Calculated properties

Formula	Symmetry	Case	Theory	Remark	Result
D022 NbGa3(101)/monoclinic ZnWO4(010) interface	-	-	r2SCAN+rVV10	this method failed a lab check: work of separation	work of interfacial separation 1.01 J m⁻²
K2TeI6	P21/c	K vacancy	r2SCAN+rVV10 with HSE06 band edges	further charges may be stable	ZPL (e⁻ capture at q = 0) 1.69 eV; structural relaxation energy after a defect of charge 0 captures an electron 0.95 eV; mean phonon energy ħω for electron capture at q = 0 12 meV; lower-bound estimate of the Huang–Rhys parameter S for electron trapping in charge state 0 78.5; classical NMP barrier (e⁻ capture, initial charge state 0) 0.14 eV; emission peak energy for radiative electron capture in charge state 0 0.74 eV
Cd2Sn2P3Sb	C2	-	r2SCAN+rVV10	-	E_form -0.11 eV atom⁻¹
Y2AgP2O	C2/m	holes in the valence band	HSE06+SOC	-	Seebeck coefficient at 300 K and a carrier concentration of 1e+18 cm⁻³ 478 uV/K; Seebeck coefficient at 300 K and a carrier concentration of 1e+19 cm⁻³ 286 uV/K; Seebeck coefficient at 300 K and a carrier concentration of 1e+20 cm⁻³ 125 uV/K; Seebeck coefficient at 300 K and a carrier concentration of 1e+21 cm⁻³ 28 uV/K
Cs2Li3Br5	C2/m	(010) slab, 4.3 Å film	SOGGA	doubtful: it includes the strain energy of another functional's geometry	surface energy σ 0.14 J m⁻²
RbNa2VO4	I-42m	-	HSE06+BSE	-	EB of the lowest-lying direct exciton 2.740 eV; E_opt (first bright exciton) 3.229 eV; index of refraction at 589 nm (excitons included) 1.754
CaLa2CuAl3Ge2	Amm2	-	AM05	-	electronic DOS in a window of about ±0.2 eV centered on the Fermi energy 0.448 states/eV per atom
Bi3S4	C2/m	(20-1) slab, terminated by BiS over S	r2SCAN+rVV10	-	surface energy σ 0.31 J m⁻²
BeZnGe2As4	I-4	at 600 K	r2SCAN	-	frequency at 50% cumulative lattice thermal conductivity for 100 nm grains 68 1/cm; frequency at 90% cumulative lattice thermal conductivity for 100 nm grains 129 1/cm
Bi3TaO7	P-1	manganese-for-tantalum substitution (MnTa), site 1b at 0 0 0.5	r2SCAN with HSE06 band edges	further charges may be stable	number of singly occupied orbitals in the +1 charge state 1; number of singly occupied orbitals in the -1 charge state 3; number of singly occupied orbitals in the -2 charge state 4; number of singly occupied orbitals in the -3 charge state 5
BiNiSbO6	P4_2nm	at 600 K	r2SCAN+U	-	phonon frequency below which 50% of the heat is carried 68 1/cm; phonon frequency below which 90% of the heat is carried 168 1/cm
ZnMn3O7	R-3	at 300 K	r2SCAN+U	-	phonon thermal conductivity 26 W/(m K); isotopically pure lattice thermal conductivity 27 W/(m K); lattice thermal conductivity at a grain size of 100 nm 11 W/(m K); phonon thermal diffusivity Dph 9.6 mm²/s; heat capacity at constant volume (Cv) 2.72 MJ/(m³ K); heat-capacity-weighted phonon–phonon linewidth in per cent of frequency 0.73
NbCo4Ir	F-43m	-	r2SCAN	-	fractional change in magnetic moment per fractional change in volume 0.79; B 242 GPa
RbPbIO6	P6322	-	r2SCAN	-	average self-force constant of Rb 34 N/m; average self-force constant of Pb 349 N/m; average self-force constant of I 782 N/m; average self-force constant of O 209 N/m
Ni on amorphous HfO2	-	-	r2SCAN	a learned potential made the glass	separated-electrode WF 4.343 eV; rigid work of separation 2.052 J m⁻²
Ti2Ni3Zn	P-3m1	-	r2SCAN	-	Fermi-level DOS projected onto Ti 3d orbitals (per eV per Ti atom) 1.02; Fermi-level DOS projected onto Ni 3d orbitals (per eV per Ni atom) 0.57; Fermi-level DOS projected onto Zn 3d orbitals (per eV per Zn atom) 0.011
Pb2Sn3S8	C2/m	-	r2SCAN+rVV10	-	electron effective mass me* at 6° from the (001) normal 0.42 m_e; electron mass parallel to the b-axis 0.67 m_e; electron effective mass me* at 6° from a 1.7 m_e
Mg4IrAg2	R-3m	-	r2SCAN	-	lightness in the CIE L*a*b* color space 85; a* coordinate in CIELAB color space -4; CIELAB yellow-blue coordinate b* 0.00; metric chroma C*ab 4
Y5Nb2O12	C2/m	(11-2) slab, terminated by O over NbO4, O and 2 Y, from the bulk band edges	r2SCAN	-	valence band maximum below the vacuum level 3.73 eV
C2H6O6P2Pu	P21/c	-	HSE06	-	calculated band gap 3.21 eV
Cs2PbGeO4	Pmmn	-	r2SCAN shifted to the HSE06 gap+SOC	-	na(589 nm) 1.96; refractive index for 589 nm light polarised parallel to the b-axis 1.99; refractive index at 589 nm for light polarized along c 1.92
HfMoS2Te2	P-6m2	-	LDA	doubtful: it includes the strain energy of another functional's geometry	E_form -0.90 eV atom⁻¹
Pb2STe	-	nanosheet	HSE06@PBE	-	calculated band gap 1.49 eV
Sr3La3CoPd5As6	P31m	-	r2SCAN	-	E_form -1.20 eV atom⁻¹